Formula  Symmetry  Case  Method  Work function φ [eV]  experiment
(100)-oriented quadruple perovskite CaCu3Ru4O12 surface  -  terminated by 2 O over 2 O and 4 Ru  r2SCAN meta-GGA  4.80  -
Cr3Rh  Pm-3n  (110) surface, ending in half a plane of Rh over Cr  r2SCAN meta-GGA  4.10  -
(10-11)-oriented MoN surface  #194  terminated by Mo over Mo and N  r2SCAN meta-GGA  4.37  MoN (phase not stated): work function 5.33 eV (capacitor top electrode material)
TaCr2  Fd-3m  (110) surface, ending in TaCr over Cr  r2SCAN meta-GGA  4.49  -
BaMo2(PO4)3  R-3c  (10-14) surface, ending in 2 O over Mo  r2SCAN meta-GGA  5.03  -
(001)-oriented AgMnS2 surface  #12  terminated by a half layer of Ag over S  r2SCAN meta-GGA  4.69  -
(100)-oriented Ni2SnP surface  #62  terminated by Sn over Ni  r2SCAN meta-GGA  4.53  -
(011)-oriented Ca2NiSn6 surface  #38  terminated by a half layer of Sn over Sn and Ni  r2SCAN meta-GGA  4.25  -